Task: estimate the r²SCAN result for InAs (001) with a TiGe₂ overlayer.
Answer: specific interfacial energy 0.89 J/m²

Task: estimate the PBEsol result for monoclinic Te₂SeSO₈ in Cm, monoclinic (+0.5% axial strain in the [010] direction).
Answer: theoretical energy band gap 2.7 eV

Q: What does r²SCAN give for orthorhombic Sr₃Zn₂In₉ in Immm, orthorhombic?
A: The resistivity–mean free path product along the worst axis is 23.7 ×10⁻¹⁶ Ω m².

Q: What does r²SCAN give for tetragonal Ta₃Pt₅ in P4/mmm, tetragonal?
A: The Fermi-level density of states g(EF) in the presence of SOC is 0.53 per eV per atom and the E_coh (SOC) is 6.75 eV atom⁻¹.

Task: estimate the r²SCAN result for FeCo2SiGe in Pmma (remark: doubtful: it includes the strain energy of another functional's geometry).
Answer: formation energy per atom -0.2 eV atom⁻¹

Q: What does r²SCANh give for wolframite-type MnMoO4 in P2/c?
A: The net magnetization is 0.0 μB/atom.

Q: What does r²SCAN give for monoclinic Ni₂Pt₆Ga in C2/m, monoclinic?
A: The net magnetization is 0.3 μB/atom.

Q: What does r²SCAN + spin-orbit coupling give for electrons in the conduction band of monoclinic SrC₂?
A: The Seebeck coefficient (1e+18 cm⁻³ doping, 900 K) is -572 μV K⁻¹, the Seebeck coefficient (1e+19 cm⁻³ doping, 900 K) is -374 μV K⁻¹ and the Seebeck coefficient (1e+20 cm⁻³ doping, 900 K) is -187 μV K⁻¹.

Task: estimate the r²SCAN+rVV10 result for tetragonal K₂PdCl₄ (100)/orthorhombic V₂MoO₈ (010).
Answer: work per unit area to separate the interface into two free surfaces 0.25 J/m² and minimum interfacial distance 2.65 angstrom

Q: What does r²SCAN give for tetragonal Zr₈Pt₃Ag in P4/mmm, tetragonal?
A: The principal EFG component Vzz at the Ag site is -6.46 ×10²¹ V/m² and the quadrupole asymmetry parameter for silver is 0.00.

Q: What does r²SCAN+rVV10 with HSE06 band edges give for I on Se's site in Mg2P2Se6 in R-3?
A: The photoluminescence linewidth at 300 K for recombination of a valence-band hole with the defect in charge state 0 is 0.41 eV.

Task: estimate the r²SCAN result for VCrAlC in R3m.
Answer: density of states at the Fermi level 0.55 per eV per atom

Q: What does DD-RSH-CAM give for interstitial H in orthorhombic Na₂CuH₃ in Cmce, orthorhombic?
A: The charge-state transition level (1+/0) referenced to the VBM is 2.06 eV, the charge-state transition level (1+/0) under the CBM is 2.74 eV, the charge-state transition level (0/1-) referenced to the VBM is 2.58 eV and the charge-state transition level (0/1-) under the CBM is 2.22 eV.

Q: What does r²SCAN give for monoclinic Mg₂HfTa₃N₆ in C2/m, monoclinic?
A: The Im ε_inter at ħω = 0.5 eV is 8.0, the Im ε_inter at ħω = 0.75 eV is 21, the Im ε_inter at ħω = 1 eV is 30, the Im ε_inter at ħω = 1.25 eV is 22, the Im ε_inter at ħω = 1.5 eV is 21 and the Im ε_inter at ħω = 2 eV is 11.

Q: What does r²SCAN+rVV10 with HSE06 band edges give for interstitial Sb in monoclinic InAl₂Sb₃ in Cc, monoclinic (remark: further charges may be stable)?
A: The unpaired electron count at charge +3 is 0.00, the unpaired electron count at charge +2 is 1, the unpaired electron count at charge +1 is 0.00, the unpaired electron count at charge 0 is 1 and the unpaired electron count at charge -1 is 0.00.

Q: What does r²SCAN give for HfCuAl in Imma?
A: The Im ε_inter at ħω = 0.5 eV is 67, the Im ε_inter at ħω = 0.75 eV is 52, the Im ε_inter at ħω = 1 eV is 37, the Im ε_inter at ħω = 1.25 eV is 30, the Im ε_inter at ħω = 1.5 eV is 27 and the Im ε_inter at ħω = 2 eV is 15.

Task: estimate the r²SCAN+rVV10 result for orthorhombic Sr₂MgSb₂ in Cmc2₁, orthorhombic.
Answer: vibrational free energy F_vib at T = 50 K 22 meV per atom, vibrational free energy F_vib at T = 100 K 16 meV per atom, vibrational free energy F_vib at T = 200 K -10 meV per atom, vibrational free energy F_vib at T = 298 K -48 meV per atom, vibrational free energy F_vib at T = 600 K -207 meV per atom and vibrational free energy F_vib at T = 1000 K -477 meV per atom

Q: What does r²SCAN+rVV10 give for tetragonal Li₂HgSiSe₄ in I4̄2m, tetragonal?
A: The theoretical energy band gap is 1.6 eV.

Task: estimate the HSE06 result for Si on Be's site in Be2GeSiAs4 in I-4 (site 2a at 0 0 0) (remark: further charges may be stable).
Answer: charge-state transition level (2+/1+) referenced to the VBM 1.13 eV, charge-state transition level (2+/1+) under the CBM 0.13 eV, charge-state transition level (1+/0) referenced to the VBM 1.22 eV and charge-state transition level (1+/0) under the CBM 0.03 eV

Task: estimate the r²SCAN+rVV10 result for Tl4YNp3S8 in R-3m.
Answer: magnitude of the spin contribution to the neptunium magnetic moment in the presence of SOC 3.48 μ_B

Task: estimate the EAM (force field) result for the (101) surface of CuAl6 in I4/mmm (8.4 Å film).
Answer: surface formation energy 1.2 J/m²

Q: What does r²SCAN + spin-orbit coupling give for rhombohedral Bi₂Te₃ in R3̄m, rhombohedral (remark: The undoped crystal's own electrons and holes change the coefficient by 10 μV/K or more up to 10¹⁹ per cm³ at 300 K, up to 10²⁰ at 600 K and up to 10²⁰ at 900 K, and the second set's often at heavier doping and lower temperature too. Those values hang on the gap, and on giving electrons and holes the same relaxation time. r2SCAN usually makes a gap too narrow. HSE06 gives these bands a gap of 0.09 eV)?
A: The Sa (undoped, 600 K) is -9 μV K⁻¹, the undoped c-axis Seebeck coefficient at 300 K is 256 μV K⁻¹, the undoped c-axis Seebeck coefficient at 600 K is 204 μV K⁻¹ and the undoped c-axis Seebeck coefficient at 900 K is 171 μV K⁻¹.

Q: What does PBEsol give for tetragonal RbKCdTe₂ in I4̄m2, tetragonal?
A: The stiffness matrix element C13 is 8.46 GPa, the stiffness matrix element C33 is 25.18 GPa, the stiffness matrix element C44 is 1.77 GPa, the Hill-averaged Poisson ratio is 0.364, the polycrystalline longitudinal elastic wave velocity vl is 2.244 km s⁻¹ and the shear sound speed (polycrystalline) is 1.038 km s⁻¹.

Task: estimate the r²SCAN+U+rVV10 result for RbCdNiCl6 in C2.
Answer: minimum Ni–Cl interatomic distance 2.25 angstrom, minimum Cd–Cl interatomic distance 2.53 angstrom and minimum Rb–Cl interatomic distance 3.22 angstrom

Task: estimate the r²SCAN and r²SCAN+rVV10 result for orthorhombic Ca₂MgBiSb in Cmc2₁, orthorhombic.
Answer: maximum polar-mode LO frequency ωLO 273 cm-1

Q: What does r²SCAN + spin-orbit coupling give for electrons in SrYO(BO3) in Pnma?
A: The maximum PF/τ at 300 K is 3.2 ×10¹⁰ W/(m K² s) and the maximum PF/τ at 900 K is 19 ×10¹⁰ W/(m K² s).

Q: What does r²SCAN+rVV10 give for α-Al (110)/rhombohedral TlBiTe₂ (101̄4) (remark: this method failed a lab check: work of separation)?
A: The work per unit area to separate the interface into two free surfaces is 0.836 J/m².

Q: What does r²SCAN give for AlSb (001) with a VB₂ overlayer?
A: The specific interfacial energy is 1.57 J/m².

Task: estimate the r²SCAN result for MgMo3S4 in P-1.
Answer: shear modulus G 50.1 GPa, Young's modulus of elasticity 127 GPa, Poisson coefficient 0.27, ρ_calc 5.15 g/cm3, bulk modulus B 91.5 GPa and universal anisotropy index A^U 0.87

Q: What does r²SCAN + spin-orbit coupling give for electrons in the conduction band of orthorhombic CaSeO₄ in Cmce, orthorhombic?
A: The Seebeck coefficient (1e+18 cm⁻³ doping, 900 K) is -568 μV K⁻¹, the Seebeck coefficient (1e+19 cm⁻³ doping, 900 K) is -371 μV K⁻¹, the Seebeck coefficient (1e+20 cm⁻³ doping, 900 K) is -184 μV K⁻¹ and the Seebeck coefficient (1e+21 cm⁻³ doping, 900 K) is -52 μV K⁻¹.

Task: estimate the MACE-MPA-0 (machine-learned potential) result for Ti6CSb in R-3.
Answer: Hill-averaged shear modulus GH 57.77 GPa, Hill Young's modulus EH 150.5 GPa, stiffness matrix element C11 215.1 GPa, stiffness matrix element C12 88.24 GPa, stiffness matrix element C13 79.31 GPa and stiffness matrix element C33 222.0 GPa

Task: estimate the r²SCAN result for tetragonal SrZnF₄ in I4₁/a, tetragonal (calculated at 300 K).
Answer: lattice contribution to the thermal conductivity parallel to a 1.9 W/(m K), κph ∥ b 1.9 W/(m K) and lattice thermal conductivity along the c axis 1.7 W/(m K)